Compound  Space group  Case  Method  Remark  Result
cubic BN (boron nitride)  F-43m  diffusion of interstitial Si, zinc-blende, q = +2  DFT-r2SCAN  -  migration barrier (in all three dimensions) 4.56 eV
trigonal SrPtWO6  P312  -  DFT-r2SCAN  -  nearest neighbours (W–O) 1.93 Å; nearest neighbours (Pt–O) 2.02 Å; nearest neighbours (Sr–O) 2.53 Å
rutile tin(IV) oxide  P4_2/mnm  In-Sb pair (In_Sn–Sb_Sn)  DFT-r2SCAN  -  binding energy (positive if they attract) (In_Sn(-1) + Sb_Sn(+1) → In_Sn–Sb_Sn(0)) 0.53 eV
monoclinic C10H14ClNO3  P2_1  -  r2SCAN+rVV10 shifted to the HSE06 gap  -  refractive index at 589 nm (at 47° from a) 1.61; refractive index at 589 nm (along b) 1.73; refractive index at 589 nm (at 26° from c) 1.78
monoclinic SnHfS2Se2  C2  in the SnPtS2Se2 lattice  DFT-HSE06  -  calculated band gap 0.00 eV
monoclinic Sc4FeRh  C2/c  -  DFT-r2SCAN  -  mean Bader charge (Sc) 1.28 e; mean Bader charge (Fe) -2.19 e; mean Bader charge (Rh) -2.93 e
orthorhombic CuMnSn2Te5  Cmc2_1  -  r2SCAN+rVV10  -  states at Fermi level with spin-orbit coupling 0.49 per eV per atom
monoclinic TaWS3Se  Pm  Te-on-S substitution (site 6 of 6), 1 in every 12 substituted  r2SCAN+D3(BJ)  doubtful: the cells may differ in a second way, such as a distortion that only some of them made, so their differences needn't come from the stated change  density of states within about 0.4 eV of the Fermi level 0.394 states/eV per atom
rhombohedral La6ScTe8  R-3  -  r2SCAN+rVV10  -  states at Fermi level with spin-orbit coupling 0.40 per eV per atom
orthorhombic YOF (yttrium oxide fluoride)  Pnma  (100) surface, F-terminated, with Y beneath, from the bulk band edges  DFT-HSE06  -  surface electron affinity -0.83 eV
ScTiS  P4/nmm  -  DFT-r2SCAN  -  shear modulus 65.7 GPa; Young's modulus 162 GPa; Poisson ratio 0.23; density 3.80 g/cm³; hydrostatic bulk modulus 101 GPa; universal anisotropy index 0.71
orthorhombic PdPtZn6  Fmmm  -  DFT-r2SCAN  -  resistivity times mean free path along worst axis 12.8 ×10⁻¹⁶ Ω m²
hexagonal Ti6CN5  P-6m2  -  DFT-r2SCAN  -  largest spin moment on one atom 0.595 μB
tetragonal Sr2Cu3GaSn4  P-4m2  -  DFT-PBEsol  doubtful  density of states within about 0.2 eV of the Fermi level 0.361 states/eV per atom
rhombohedral MnCrTe3  R-3  -  r2SCAN+rVV10  -  shear modulus 23.9 GPa; Young's modulus 62.9 GPa; Poisson ratio 0.32; density 6.32 g/cm³; hydrostatic bulk modulus 56.6 GPa; universal anisotropy index 0.29
La5Pd2O12  C2/m  -  DFT-r2SCAN  -  elastic constant (C46) 3.0 GPa
Al16Si2B6O37  C2/m  -  DFT-r2SCAN  -  shear modulus 97.2 GPa; Young's modulus 245 GPa; Poisson ratio 0.26; density 3.07 g/cm³; hydrostatic bulk modulus 165 GPa; universal anisotropy index 0.30
tetragonal CaLaMg2Au4  P4/mmm  -  DFT-r2SCAN  -  mean Bader basin volume (Ca) 12.6 Å³; mean Bader basin volume (La) 20.6 Å³; mean Bader basin volume (Mg) 7.6 Å³; mean Bader basin volume (Au) 31.7 Å³
tetragonal HfIr12In3B2  P-4m2  -  DFT-r2SCAN  -  density 18.05 g/cm³; energy above competing phases 13 meV/atom; cohesive energy 6.55 eV/atom; states at Fermi level 0.44 per eV per atom
hexagonal LuFe4B  P6/mmm  P-on-B substitution, 1 in every 6 substituted  BEEF-vdW  -  density of states within about 0.4 eV of the Fermi level 0.792 states/eV per atom; spin polarisation near the Fermi level -28.01 %; net spin moment of the cell 42.76 μB; largest spin moment on one atom 2.354 μB
orthorhombic Rb3FeBr5  Ibam  -  r2SCAN+U+rVV10  -  mean Bader charge (Rb) 0.85 e; mean Bader charge (Fe) 1.18 e; mean Bader charge (Br) -0.75 e
monoclinic Sc3I7Cl  Cm  -  r2SCAN+rVV10  -  nearest neighbours (Sc–Cl) 2.63 Å; nearest neighbours (Sc–I) 2.86 Å
orthorhombic BaSiSe2S  Pnma  -  DFT-r2SCAN  -  formation energy -1.37 eV/atom
orthorhombic Cs2Te3  Cmc2_1  -  r2SCAN with spin–orbit coupling  The undoped crystal's own electrons and holes change the coefficient by 10 μV/K or more up to 10¹⁸ per cm³ at 600 K and up to 10¹⁹ at 900 K, and the second set's often at heavier doping and lower temperature too. Those values, of which some even have their sign reversed, hang on the gap, and on giving electrons and holes the same relaxation time. r2SCAN usually makes a gap too narrow. HSE06 gives these bands a gap of 1.08 eV  undoped conductivity over relaxation time (a, 600 K) 0.021 ×10¹⁸ per Ω m s; undoped conductivity over relaxation time (a, 900 K) 0.36 ×10¹⁸ per Ω m s; undoped conductivity over relaxation time (c, 600 K) 0.012 ×10¹⁸ per Ω m s; undoped conductivity over relaxation time (c, 900 K) 0.22 ×10¹⁸ per Ω m s